Calculated properties

the tetragonal N$_{4}$Ti$_{4}$V(001) surface in I4/m, #87 (6.3 Å thick film) was studied in DFT-LDA, where its magnetic moment equals 0.0 μ_B/atom.
monoclinic As$_{2}$CaO$_{6}$ in C2/c, #15 was studied in r²SCAN + spin-orbit coupling, where its valence-band spin-splitting energy equals 0.00 meV, its α (VB spin splitting) equals 0.00 eV Å, its conduction-electron spin splitting equals 0.00 meV and its linear spin-splitting coefficient of the conduction band equals 0.00 eV Å.
tetragonal Cu$_{2}$PS$_{4}$ in I$\bar{4}$2m, #121 (+2.4% equibiaxial strain in (001)) was studied in r2SCAN meta-GGA, where its mean density of states in a window of roughly ±0.2 eV centred on E$_{F}$ equals 0.820 states/eV per atom, its energy relative to the unstrained structure equals 0.524 meV per atom and its mean in-plane stress σ$_{∥}$ (positive = tensile) equals 0.423 GPa.
Within r²SCAN with HSE06 band edges, the point defect F$_{\mathrm{O}}$ in triclinic B$_{6}$Ba$_{3}$O$_{16}$Si$_{2}$ in P$\bar{1}$, #2 (2i position, fractional coordinates 0.2, 0.32, 0.99) is found to have a ZPL energy for hole capture by the -1 charge state of 4.36 eV, a relaxation energy for hole capture in charge state -1 of 2.08 eV, an average phonon energy for hole capture in charge state -1 of 100 meV, a Huang–Rhys factor (lower bound) for hole capture in the -1 charge state of 20.9, a classical hole capture barrier (q = -1) of 0.62 eV and an emission maximum assuming radiative hole capture by a center of charge -1 of 2.28 eV.
Within HSE06 hybrid DFT, the point defect v$_{\mathrm{V}}$ (q = 0) (3-fold site) in hexagonal N$_{6}$NbTa$_{2}$V$_{3}$ in P$\bar{6}$, #174 (supercell of 36 atoms) is found to have a mean density of states in a window of roughly ±0.4 eV centred on E$_{F}$ of 0.211 states/eV per atom.
Within r²SCAN + spin-orbit coupling, orthorhombic H$_{2}$O$_{2}$Sr in Pnma, #62 is found to have a valence-band spin-splitting energy of 0.00 meV, an α (VB spin splitting) of 0.00 eV Å, a conduction-electron spin splitting of 0.00 meV and a linear spin-splitting coefficient of the conduction band of 0.00 eV Å.
Within r2SCAN meta-GGA, tetragonal Co$_{4}$Ga$_{2}$MgV in P4/mmm, #123 (lattice parameters set to MgVRh$_{4}$Ga$_{2}$ values) (remark: doubtful) is found to have a magnetic moment of 0.4 μ_B/atom.
ZrMn6AlInSn4 in P-6m2 was studied in r2SCAN meta-GGA, where its theoretical density equals 7.142 g/cc, its mean distance to the closest neighbouring atom equals 2.766 angstrom, its cell parameter a equals 5.540 angstrom, its lattice constant c equals 9.074 angstrom, its average distance d$_{avg}$ from Sn to the 6 nearest atoms equals 2.845 angstrom and its average distance d$_{avg}$ from In to the 6 nearest atoms equals 2.846 angstrom.
Within r2SCAN meta-GGA, monoclinic AlCaLiN$_{2}$ in P2$_{1}$/c, #14 is found to have a m*$_{DOS}$ (electrons) of 1.8 m_0, an effective density of states in the conduction band at room temperature of 5.9e+19 cm^-3, an energy of the next conduction band above the lowest one of 0.00 eV, an effective mass of a hole (m*$_{h}$) of 1.5 m_0, an effective hole mass for density of states calculations of 3.3 m_0 and an effective density of states in the valence band at room temperature of 1.5e+20 cm^-3.
Within DFT (PBEsol), hexagonal GePtZr in P$\bar{6}$2m, #189 is found to have a mean density of states in a window of roughly ±0.2 eV centred on E$_{F}$ of 0.412 states/eV per atom, a G$_{H}$ of 55.02 GPa, an aggregate Young's modulus Y (VRH) of 150.1 GPa, an elastic stiffness constant C$_{11}$ of 234.1 GPa, an elastic stiffness constant C$_{12}$ of 174.8 GPa and an elastic stiffness constant C$_{13}$ of 144.7 GPa.
Within r2SCAN meta-GGA, the orthorhombic Hg$_{4}$Na$_{3}$Rb(111) surface in Pmma, #51 is found to have a surface energy γ of 0.3 J/m².
Within BEEF-vdW, Pd3Si in Pnma is found to have a volume per atom of 15 Å3/atom.
Within r2SCAN meta-GGA, RbNaPuO3 in P21/m is found to have a m$_{e}$* of 38.00 m_0.
Within r²SCAN+rVV10, triclinic C$_{14}$H$_{28}$CdN$_{2}$O$_{12}$S$_{2}$ in P$\bar{1}$, #2 is found to have a m$_{e}$* at 6° from [1$\bar{1}$0] of 0.91 m_0, a m$_{e}$* at 20° from [11$\bar{1}$] of 3.0 m_0 and a m$_{e}$* at 15° from [101] of 5.9 m_0.
orthorhombic Cu$_{2}$HgSe$_{2}$SnTe$_{2}$ in Fmm2, #42 was studied in r²SCAN+rVV10, where its C44 equals 25.0 GPa, its C55 equals 28.5 GPa and its C66 equals 12.3 GPa.
Within r2SCAN meta-GGA, BaRu2O6 in P-31m (at 300 K) is found to have a heat-carrier mean free path (median) of 16 nm, a median group velocity of heat-carrying phonons of 2.5 km s⁻¹ and a thermal-conductivity-weighted median phonon lifetime of 8.0 ps.
Within r²SCAN + spin-orbit coupling, p-type carriers in monoclinic AsSi (remark: The undoped crystal's own electrons and holes change the coefficient by 10 μV/K or more up to 10¹⁸ per cm³ at 900 K, and the second set's often at heavier doping and lower temperature too. Those values hang on the gap, and on giving electrons and holes the same relaxation time. r2SCAN usually makes a gap too narrow. HSE06 gives these bands a gap of 1.52 eV) is found to have a maximum PF/τ at room temperature of 9.9 ×10¹⁰ W/(m K² s), a maximum PF/τ at 600 K of 17 ×10¹⁰ W/(m K² s) and a maximum PF/τ at 900 K of 24 ×10¹⁰ W/(m K² s).
monoclinic SrI$_{2}$·2H$_{2}$O in C2/c, #15 was studied in r²SCAN shifted to the HSE06 gap, where its 589 nm index of refraction with vibration direction nearly normal to (001) equals 1.93, its principal refractive index at 589 nm (8° from a) equals 1.96 and its RI at 589 nm (along b) equals 1.97.
Within r2SCAN meta-GGA, monoclinic O$_{5}$Ru$_{2}$ in C2/m, #12 is found to have a volume per atom of 12 Å3/atom.
Within rVV10, cubic LaRuZn$_{4}$ in F$\bar{4}$3m, #216 is found to have a Voigt-Reuss-Hill Poisson ratio ν$_{VRH}$ of 0.348, an isotropic aggregate V$_{P}$ of 4.130 km s⁻¹, a S-wave velocity of the polycrystalline material of 1.994 km s⁻¹ and a Debye temperature derived from elastic moduli of 257.2 K.
rhombohedral S$_{5}$SeTeZn$_{7}$ in R3m, #160 was studied in MACE-MPA-0 (machine-learned potential), where its lowest optical-branch frequency at the BZ center (negative for an imaginary mode) equals -63.98 cm-1.
Within r²SCAN+D3(BJ)-ATM, Al4CO4 in Cmc21 is found to have a lowest optical-branch frequency at the BZ center (negative for an imaginary mode) of 158.2 cm-1, an orientationally averaged electronic relative permittivity ε$_{r}$,∞ of 3.141 and a static refractive index n(0) averaged over directions of 1.772. In experiments on Al4CO4 (orthorhombic), the refractive index is 2.01 (at 589 nm, greatest principal value).
tetragonal Co$_{2}$MoSi$_{3}$ in P$\bar{4}$m2, #115 was studied in HISS+SOC, where its volume per atom equals 13 Å3/atom.
Within SCAN, trigonal La$_{3}$SSb$_{2}$ in P$\bar{3}$m1, #164 is found to have a mean density of states in a window of roughly ±0.4 eV centred on E$_{F}$ of 0.339 states/eV per atom.